First-principles data

r2SCAN meta-GGA gives the (100) surface of TiCoPtZn [F-43m] (ending in half a plane of TiZn over CoPt) a work function of 3.6 eV.
PET-MAD-S 1.6 (machine-learned potential) gives Ca2HgSSe2 [Cmc21] (remark: without LO-TO splitting) an ω_max(Γ) of 281 cm-1.
r2SCAN meta-GGA gives Al3Ga4 [P6_3/m] a 400–700 nm absorption cross section per volume of a sphere in water in the small-particle limit of 4.3 μm²/μm³ and a 700–1350 nm absorption cross section per volume of a sphere in water in the small-particle limit of 1.2 μm²/μm³.
r2SCAN meta-GGA predicts that PdSnTe3Se [P3m1] (+1.5% equibiaxial strain in (0001), other strain components zero) has a theoretical E_gap of 0.0 eV.
r2SCAN+U gives TaScMn2O6 [P2_1/c] a maximum local spin magnetic moment μ_spin within a sphere of 4.19 μB, an average spin splitting in the highest 1 eV of occupied states of 0.032 eV, a mean spin splitting ⟨ΔE_s⟩ of the empty bands (lowest 1 eV) of 0.038 eV and a min E(other magnetic orders) − min E(altermagnetic orders) of 0.3 meV per magnetic atom.
r2SCAN meta-GGA predicts that Sr2PdZn4Ga3 [P-4m2] has a mean Sr Bader volume of 19.0 Å^3, a mean Pd Bader volume of 22.9 Å^3, a mean Zn Bader volume of 18.4 Å^3 and a mean Ga Bader volume of 21.9 Å^3.
r2SCAN+rVV10 with HSE06 band edges gives a vacant Lu site (Va(Lu)) in LuTlTe2 [R-3m] (at the allowed chemical potentials that minimize its formation energy) an E_form at the VBM (q = 0) of -0.03 eV, an E_form at the VBM (q = -1) of -0.02 eV, an E_form at the VBM (q = -2) of 0.01 eV and an E_form at the VBM (q = -3) of 0.07 eV.
r2SCAN meta-GGA gives hexagonal Cu3P a principal component of the electric field gradient at the phosphorus site of 1.08 ×10²¹ V/m² and a phosphorus electric field gradient (EFG) asymmetry parameter of 0.81.
r2SCAN meta-GGA predicts that Ni2TiSc2 [P4/mbm] has a reflectance at 450 nm of 52 %, a reflectance at 550 nm of 52 %, a reflectance at 633 nm of 53 % and a reflectance at 650 nm of 54 %.
r2SCAN meta-GGA gives a film of crystalline MoV on HfO2, with 4.5 interfacial O atoms per nm² (remark: a learned potential made the glass) a vacuum work function of the electrode cleaved from the insulator of 5.087 eV and an ideal work of separation with unrelaxed surfaces of 2.916 J/m^2.
Meep, on r2SCAN+U gives delafossite FeCuO2 [R-3m] (gap: own, wavelength: 365, period: 100, width: 30, height: 150) an extinction ratio of the wire grid at 365 nm of 16.1 dB and a WGP transmittance at 365 nm of 72 %.
HSE06 hybrid DFT predicts that HgRbCsGeSe4 [I-4] (remark: doubtful: it includes the strain energy of another functional's geometry) has an energy of mixing ΔE_mix (reference states: Rb2HgGeSe4 and Cs2HgGeSe4, both in space group I-4) of 11.46 meV/atom.